First-principles data

the In(101)/1L-HfSe2 contact was studied in r2SCAN+rVV10, where its unrelaxed work of adhesion equals 0.470 J/m², its monolayer–substrate separation equals 3.08 Å, its contact work function equals 3.92 eV and its vacuum level shift on adding the 2D layer equals 0.942 eV. the IrO2(110)/1L-MoS2 contact was studied in r2SCAN+rVV10, where its unrelaxed work of adhesion equals 0.685 J/m², its monolayer–substrate separation equals 2.05 Å, its contact work function equals 6.01 eV and its vacuum level shift on adding the 2D layer equals -0.708 eV. the NiAl(110)/1L-PtS2 contact was studied in r2SCAN+rVV10 (remark: the sheet didn't stay whole), where its unrelaxed work of adhesion equals 1.44 J/m², its monolayer–substrate separation equals 2.16 Å, its contact work function equals 4.91 eV and its vacuum level shift on adding the 2D layer equals 0.405 eV. Within r2SCAN+rVV10, the Pt(111)/1L-PtTe2 contact is found to have an unrelaxed work of adhesion of 1.76 J/m², a monolayer–substrate separation of 2.40 Å, a contact work function of 5.90 eV and a vacuum level shift on adding the 2D layer of -1.16 eV. the Mo(110)/1L-WSSe (Se side down) contact was studied in r2SCAN+rVV10, where its unrelaxed work of adhesion equals 1.38 J/m², its monolayer–substrate separation equals 2.53 Å, its contact work function equals 4.68 eV and its vacuum level shift on adding the 2D layer equals 0.169 eV. Within r2SCAN+rVV10, the Ti(10-10)/1L-GaSe contact (remark: the sheet didn't stay whole) is found to have an unrelaxed work of adhesion of 5.76 J/m², a monolayer–substrate separation of 1.23 Å, a contact work function of 3.90 eV and a vacuum level shift on adding the 2D layer of 1.35 eV. Within r2SCAN+rVV10, the Mo(100)/1L-Bi2Se3 contact (remark: the sheet didn't stay whole) is found to have an unrelaxed work of adhesion of 5.02 J/m², a monolayer–substrate separation of 1.66 Å, a contact work function of 3.91 eV and a vacuum level shift on adding the 2D layer of 1.15 eV. Within r2SCAN+rVV10, the Y(10-10)/1L-SnS2 contact (remark: the sheet didn't stay whole) is found to have an unrelaxed work of adhesion of 11.9 J/m², a contact work function of 3.43 eV and a vacuum level shift on adding the 2D layer of 1.57 eV. the HfTe2/1L-antimonene contact was studied in r2SCAN+rVV10, where its unrelaxed work of adhesion equals 0.236 J/m², its monolayer–substrate separation equals 3.55 Å, its contact work function equals 4.88 eV and its vacuum level shift on adding the 2D layer equals -0.0312 eV. Within r2SCAN+rVV10, the NiSi2(110)/1L-MoSSe (Se side down) contact is found to have an unrelaxed work of adhesion of 0.366 J/m², a monolayer–substrate separation of 3.34 Å, a contact work function of 5.03 eV and a vacuum level shift on adding the 2D layer of 0.554 eV. monolayer SnSe on Cu3Au(111) was studied in r2SCAN+rVV10, where its unrelaxed work of adhesion equals 1.00 J/m², its monolayer–substrate separation equals 2.56 Å, its contact work function equals 4.98 eV and its vacuum level shift on adding the 2D layer equals -0.703 eV. the MoSi2(110)/1L-InSe contact was studied in r2SCAN+rVV10, where its unrelaxed work of adhesion equals 0.758 J/m², its monolayer–substrate separation equals 2.691 Å, its contact work function equals 4.141 eV and its vacuum level shift on adding the 2D layer equals 0.232 eV.